According to r²SCAN with HSE06 band edges, N_Al in AlInN2 (space group I-42d, #122) (equilibrated with the crystal's decomposition phases) has an energy of formation for net charge +2 with the electron chemical potential at the VBM of 4.09 eV, an energy of formation for net charge +1 with the electron chemical potential at the VBM of 5.25 eV and an energy of formation for net charge 0 with the electron chemical potential at the VBM of 7.59 eV.
According to r²SCAN with HSE06 band edges, V_Bi in In4Bi3S10 (space group P-1, #2) (2i site, fractional coordinates 0.08, 0.25, 0.12, growth regime where this defect forms most readily) (remark: further charges may be stable) has an energy of formation for net charge +3 with the electron chemical potential at the VBM of -0.33 eV, an energy of formation for net charge +2 with the electron chemical potential at the VBM of 0.53 eV, an energy of formation for net charge +1 with the electron chemical potential at the VBM of 0.42 eV, an energy of formation for net charge 0 with the electron chemical potential at the VBM of 1.28 eV and an energy of formation for net charge -1 with the electron chemical potential at the VBM of 1.60 eV.
At the r²SCAN with HSE06 band edges level, Cr_Ti in Ti3O3N2 (space group Cmcm, #63) (Wyckoff position 8f (0, 0.14, 0.55), chemical potentials set by the host's decomposition products) shows an energy of formation for net charge +2 with the electron chemical potential at the VBM of -0.51 eV, an energy of formation for net charge 0 with the electron chemical potential at the VBM of 1.17 eV and an energy of formation for net charge -1 with the electron chemical potential at the VBM of 2.53 eV.
According to r²SCAN+rVV10 with HSE06 band edges, N on Te's site in ZnAl2Te4 (space group I-4) (in the growth that favours it most) (remark: further charges may be stable) has an energy of formation for net charge 0 with the electron chemical potential at the VBM of 3.18 eV and an energy of formation for net charge -1 with the electron chemical potential at the VBM of 3.65 eV.